Computed values

When La2Ni2I (P21/m) is calculated with r²SCAN+rVV10, harmonic, at constant volume, the harmonic heat capacity at 298 K by r2SCAN is 121.5 J/(mol K).
We ran a learned potential, harmonic, on a structure that the potential relaxed and DFT didn't on Ta3Ru4SnAs2 (P3m1) (element: Sn) and found that its ratio of the lowest phonon gap's upper edge to its lower (1 if there is no gap) by a learned potential is 1.03, its zero-point energy by a learned potential is 30.0 meV per atom, its vibrational entropy at 298 K by a learned potential is 336 J/(mol K), its mean frequency of Sn's vibrations by a learned potential is 174 cm⁻¹ and its root-mean-square displacement of Sn along one axis at 298 K by a learned potential is 0.066 Å.
When HfRhSn (F-43m) is calculated with PBEsol, harmonic, the ratio of the lowest phonon gap's upper edge to its lower (1 if there is no gap) by PBEsol is 1, the zero-point energy by PBEsol is 23.9 meV per atom, the vibrational entropy at 298 K by PBEsol is 116.7 J/(mol K) and the harmonic heat capacity at 298 K by PBEsol is 72.3 J/(mol K).
We ran GGA-PBEsol on wurtzite BP (P6_3mc) and found that its entropy at 298.15 K is 20.08 J/(mol K). When BP (cubic, F-43m) is measured, the standard entropy is 6.4 cal/(mol K) (298 K).
When NaZnP (P4/nmm) is calculated with GGA-PBEsol, the entropy at 298.15 K is 96.27 J/(mol K).
We ran a learned potential, harmonic, at constant volume, on a structure that the potential relaxed and DFT didn't on rock-salt YSe (Fm-3m) and found that its harmonic heat capacity at 298 K by a learned potential is 47.6 J/(mol K).
When Al3B4N (Cm) is calculated with PBEsol, quasi-harmonic to first order, at constant pressure, the heat capacity at constant pressure at 300 K by PBEsol is 124.8 J/(mol K).
When zinc-blende BeTe is calculated with GGA-PBE, the mean linear thermal expansion coefficient at 300 K is 7.961 10⁻⁶/K, the mean Grüneisen parameter at 300 K is 0.903, the heat capacity at constant pressure at 300 K is 41.74 J/(mol K) and the entropy at 298.15 K is 53.18 J/(mol K). In experiments on it, the linear thermal expansion coefficient is 7.66 10⁻⁶/K (zinc blende, 300 K).
When UScB4 (P6/mmm) is calculated with PBEsol, harmonic, at constant volume, the harmonic heat capacity at 298 K by PBEsol is 96.6 J/(mol K).
When NaTmTl4Pb2 (I4/mmm) is calculated with PBEsol, quasi-harmonic to first order, at constant pressure, the heat capacity at constant pressure at 300 K by PBEsol is 209.6 J/(mol K).
We ran GGA-PBEsol on dolomite-type CdMgC2O6 (R-3) and found that its lowest optical phonon at the zone centre (negative if imaginary) is 132.2 cm⁻¹, its mean linear thermal expansion coefficient at 300 K is 10.08 10⁻⁶/K, its mean Grüneisen parameter at 300 K is 1.227, its heat capacity at constant pressure at 300 K is 158.4 J/(mol K) and its entropy at 298.15 K is 161.9 J/(mol K).
When SiAs2 (P-42m) is calculated with PET-MAD, harmonic (on a structure that the potential relaxed and DFT didn't), the ratio of the lowest phonon gap's upper edge to its lower (1 if there is no gap) by a learned potential is 1.29, the zero-point energy by a learned potential is 37.9 meV per atom, the vibrational entropy at 298 K by a learned potential is 94.5 J/(mol K) and the harmonic heat capacity at 298 K by a learned potential is 67.8 J/(mol K).
We ran PET-MAD, harmonic, at constant volume, on a structure that the potential relaxed and DFT didn't on BaHfCl6 (P6_3/m) and found that its harmonic heat capacity at 298 K by a learned potential is 188.8 J/(mol K).
When K4ICl3 (Pm-3m) is calculated with PET-OMAD-S (machine-learned potential), the mean linear thermal expansion coefficient at 300 K is 48.07 10⁻⁶/K, the mean Grüneisen parameter at 300 K is 1.941, the heat capacity at constant pressure at 300 K is 212.24 J/(mol K) and the entropy at 298.15 K is 380.48 J/(mol K).
We ran PET-MAD, harmonic, at constant volume, on a structure that the potential relaxed and DFT didn't on NaLa2PS2 (P6_3/mmc) (element: Na) and found that its harmonic heat capacity at 298 K by a learned potential is 142.2 J/(mol K).
When B2AsN (P-4m2) is calculated with GGA-PBE, the mean linear thermal expansion coefficient at 300 K is 6.200 10⁻⁶/K, the mean Grüneisen parameter at 300 K is 1.372, the heat capacity at constant pressure at 300 K is 61.60 J/(mol K) and the entropy at 298.15 K is 45.36 J/(mol K).